At the hybrid DFT (HSE06) level, Rb3La2PuTe6 [C2/m] shows a calculated bandgap of 1.95 eV.

According to r²SCAN+U, monoclinic Li2MnO3 has an average frequency weighted by the Li partial VDOS of 373 cm⁻¹, an average frequency weighted by the Mn partial VDOS of 352 cm⁻¹ and an average frequency weighted by the O partial VDOS of 469 cm⁻¹.

At the DFT (r2SCAN) level, CuZn2GaTe4 [I-42m] (+1.6% biaxial strain in the (100) plane, other dimensions held) shows a wavenumber of the lowest-lying optical phonon at the Brillouin zone centre (negative if imaginary) of 60.21 cm⁻¹.

According to DFT (r2SCAN), Sr2(HF)2(HF2)2(PF6)F [P4122] has an elastic stiffness C11 of 54.7 GPa, an elastic stiffness C12 of 24.0 GPa, an elastic stiffness C13 of 24.0 GPa, an elastic stiffness C33 of 70.8 GPa, an elastic stiffness C44 of 17.3 GPa and an elastic stiffness C66 of 13.9 GPa.

At the r²SCAN + SOC level, p-type carriers in MgAl2Te2Se2 [C2] shows a maximum S²σ/τ at 300 K of 24 ×10¹⁰ W/(m K² s), a maximum S²σ/τ at 600 K of 41 ×10¹⁰ W/(m K² s) and a maximum S²σ/τ at 900 K of 47 ×10¹⁰ W/(m K² s).

According to RPA, LuSi [Cmcm] (on the r2SCAN structure) has a formation energy per atom of -0.69 eV/atom.

At the HSE06 with r²SCAN's spin-orbit shift level, ZrSe2/InSe bilayer shows a calculated band gap of InSe of 2.39 eV and a calculated band gap of ZrSe2 of 1.08 eV.

According to hybrid DFT (HSE06), a Sr-for-Ag substitution (SrAg) in BaAgSF [P4/nmm] (remark: further charges may be stable) has a (0/1+) thermodynamic transition level above the valence band edge of 2.50 eV and a (0/1+) thermodynamic transition level below the conduction band edge of 0.02 eV.